Calculated properties

ScZrRuCo (P4mm), Hf-on-Sc substitution, 1 in every 8 substituted
functional: PBEsol
substitution energy: -0.14 eV